With PBEsol, we obtain for ordered CdS0.2Se0.8 (Immm) a unit cell volume of 437.9 Å³ and a number of atoms in the cell of 20.

Calculations on Pd3Cu4Be8 (I4/mmm) with r2SCAN yield a unit-cell volume (30 atoms) of 305.1 Å³.

Calculations on TiTaAlC (P-3m1) with PET-OMAD-S (machine-learned potential) yield a cell volume V of 111.0 Å³ and a number of atoms in the cell of 8.

Calculations on In3WO3F3 (R3) with PBEsol yield a unit cell volume (hexagonal axes, Z = 3) of 509.4 Å³.

Calculations on Pb2NiMoO6 (I4/m) with PBE+U yield a conventional cell volume of 256.8 Å³, a number of atoms in the cell of 20 and a volume per atom of 12.84 Å³.

With LDA, we obtain for PdNi (P-6m2) a unit cell volume of 24.83 Å³, a number of atoms in the cell of 2 and a volume per atom of 12.42 Å³.

With r2SCAN, we obtain for GdPd6Pb (Fm-3m) a unit cell volume of 547.2 Å³ and a number of atoms in the cell of 32.

Calculations on BeSc2P2S (P-6m2) with PET-OMat-S (machine-learned potential) yield a cell volume V (6 atoms) of 127.9 Å³.